## BaAg2GeSe4 [I222], electrons
r²SCAN with spin–orbit coupling results
remark: The undoped crystal's own electrons and holes change the coefficient by 10 μV/K or more up to 10¹⁸ per cm³ at 600 K and up to 10¹⁹ at 900 K, and the second set's often at heavier doping and lower temperature too. Those values hang on the gap, and on giving electrons and holes the same relaxation time. r2SCAN usually makes a gap too narrow. HSE06 gives these bands a gap of 0.93 eV
Seebeck coefficient at 600 K (doping 1e+18 per cm³): -376 μV/K
Seebeck coefficient at 600 K (doping 1e+19 per cm³): -308 μV/K
Seebeck coefficient at 600 K (doping 1e+20 per cm³): -141 μV/K
Seebeck coefficient at 600 K (doping 1e+21 per cm³): -63 μV/K

## SrCa4O5 [C2/m], electrons
r²SCAN with spin–orbit coupling results
Seebeck coefficient at 600 K (doping 1e+18 per cm³): -618 μV/K
Seebeck coefficient at 600 K (doping 1e+19 per cm³): -421 μV/K
Seebeck coefficient at 600 K (doping 1e+20 per cm³): -229 μV/K
Seebeck coefficient at 600 K (doping 1e+21 per cm³): -78 μV/K

## Be(H2PO2)2 [No. 92], n-type carriers
r²SCAN with spin–orbit coupling results
Seebeck coefficient at 600 K (doping 1e+18 per cm³): -774 μV/K
Seebeck coefficient at 600 K (doping 1e+19 per cm³): -575 μV/K
Seebeck coefficient at 600 K (doping 1e+20 per cm³): -378 μV/K
Seebeck coefficient at 600 K (doping 1e+21 per cm³): -184 μV/K

## rock-salt ZnSe, n-type carriers
HSE06 with spin–orbit coupling results
Seebeck coefficient at 600 K (doping 1e+18 per cm³): 47 μV/K
Seebeck coefficient at 600 K (doping 1e+19 per cm³): 45 μV/K
Seebeck coefficient at 600 K (doping 1e+20 per cm³): 24 μV/K

## Sr3LaP3 [No. 198], free holes
r²SCAN with spin–orbit coupling results
Seebeck coefficient at 600 K (doping 1e+18 per cm³): 576 μV/K
Seebeck coefficient at 600 K (doping 1e+19 per cm³): 380 μV/K
Seebeck coefficient at 600 K (doping 1e+20 per cm³): 196 μV/K
Seebeck coefficient at 600 K (doping 1e+21 per cm³): 52 μV/K

## BiMg2O2(PO4) [No. 63], free holes
r²SCAN with spin–orbit coupling results
Seebeck coefficient at 600 K (doping 1e+18 per cm³): 803 μV/K
Seebeck coefficient at 600 K (doping 1e+19 per cm³): 604 μV/K
Seebeck coefficient at 600 K (doping 1e+20 per cm³): 406 μV/K
Seebeck coefficient at 600 K (doping 1e+21 per cm³): 210 μV/K

## MgSe2O5 [Pbcn], electrons
r²SCAN with spin–orbit coupling results
Seebeck coefficient at 600 K (doping 1e+18 per cm³): -619 μV/K
Seebeck coefficient at 600 K (doping 1e+19 per cm³): -421 μV/K
Seebeck coefficient at 600 K (doping 1e+20 per cm³): -228 μV/K
Seebeck coefficient at 600 K (doping 1e+21 per cm³): -70 μV/K

## HfTi2Ni3PdAs4 [No. 6], free holes
r²SCAN with spin–orbit coupling results
remark: The undoped crystal's own electrons and holes change the coefficient by 10 μV/K or more up to 10²⁰ per cm³ at 300 K, up to 10²¹ at 600 K and up to 10²¹ at 900 K, and the second set's often at heavier doping and lower temperature too. Those values, of which some even have their sign reversed, hang on the overlap, and on giving electrons and holes the same relaxation time. r2SCAN can close a real gap. HSE06 gives these bands no gap
Seebeck coefficient at 600 K (doping 1e+18 per cm³): -5 μV/K
Seebeck coefficient at 600 K (doping 1e+19 per cm³): -5 μV/K
Seebeck coefficient at 600 K (doping 1e+20 per cm³): 3 μV/K
Seebeck coefficient at 600 K (doping 1e+21 per cm³): 43 μV/K

## ZrPN3 [No. 15], n-type carriers
HSE06 with spin–orbit coupling results
Seebeck coefficient at 600 K (doping 1e+18 per cm³): -668 μV/K
Seebeck coefficient at 600 K (doping 1e+19 per cm³): -470 μV/K
Seebeck coefficient at 600 K (doping 1e+20 per cm³): -274 μV/K
Seebeck coefficient at 600 K (doping 1e+21 per cm³): -89 μV/K

## Ag2HgGeS4 [No. 121], n-type carriers
HSE06 with spin–orbit coupling results
Seebeck coefficient at 600 K (doping 1e+18 per cm³): -352 μV/K
Seebeck coefficient at 600 K (doping 1e+19 per cm³): -169 μV/K
Seebeck coefficient at 600 K (doping 1e+20 per cm³): -55 μV/K

## SrNbVO6 [No. 143], free holes
HSE06 with spin–orbit coupling results
Seebeck coefficient at 600 K (doping 1e+18 per cm³): 863 μV/K
Seebeck coefficient at 600 K (doping 1e+19 per cm³): 665 μV/K
Seebeck coefficient at 600 K (doping 1e+20 per cm³): 467 μV/K
Seebeck coefficient at 600 K (doping 1e+21 per cm³): 270 μV/K

## cation-ordered orthorhombic ZnTiN2, n-type carriers
r²SCAN with spin–orbit coupling results
Seebeck coefficient at 600 K (doping 1e+18 per cm³): -665 μV/K
Seebeck coefficient at 600 K (doping 1e+19 per cm³): -468 μV/K
Seebeck coefficient at 600 K (doping 1e+20 per cm³): -276 μV/K
Seebeck coefficient at 600 K (doping 1e+21 per cm³): -131 μV/K

## epsilon-VO(PO4) [Cc], holes
HSE06 with spin–orbit coupling results
Seebeck coefficient at 600 K (doping 1e+18 per cm³): 786 μV/K
Seebeck coefficient at 600 K (doping 1e+19 per cm³): 588 μV/K
Seebeck coefficient at 600 K (doping 1e+20 per cm³): 390 μV/K
Seebeck coefficient at 600 K (doping 1e+21 per cm³): 193 μV/K

## Ba2SrSnS4 [No. 74], free holes
r²SCAN with spin–orbit coupling results
Seebeck coefficient at 600 K (doping 1e+18 per cm³): 722 μV/K
Seebeck coefficient at 600 K (doping 1e+19 per cm³): 524 μV/K
Seebeck coefficient at 600 K (doping 1e+20 per cm³): 328 μV/K
Seebeck coefficient at 600 K (doping 1e+21 per cm³): 142 μV/K

## Ag3CuIn4Te8 [P-4], holes
r²SCAN with spin–orbit coupling results
remark: The undoped crystal's own electrons and holes change the coefficient by 10 μV/K or more up to 10¹⁸ per cm³ at 600 K and up to 10¹⁹ at 900 K, and the second set's often at heavier doping and lower temperature too. Those values, of which some even have their sign reversed, hang on the gap, and on giving electrons and holes the same relaxation time. r2SCAN usually makes a gap too narrow. HSE06 gives these bands a gap of 0.77 eV
Seebeck coefficient at 600 K (doping 1e+18 per cm³): 256 μV/K
Seebeck coefficient at 600 K (doping 1e+19 per cm³): 350 μV/K
Seebeck coefficient at 600 K (doping 1e+20 per cm³): 171 μV/K
Seebeck coefficient at 600 K (doping 1e+21 per cm³): 59 μV/K

## ZrGe2F8 [No. 12], free holes
r²SCAN with spin–orbit coupling results
Seebeck coefficient at 600 K (doping 1e+18 per cm³): 778 μV/K
Seebeck coefficient at 600 K (doping 1e+19 per cm³): 580 μV/K
Seebeck coefficient at 600 K (doping 1e+20 per cm³): 382 μV/K
Seebeck coefficient at 600 K (doping 1e+21 per cm³): 186 μV/K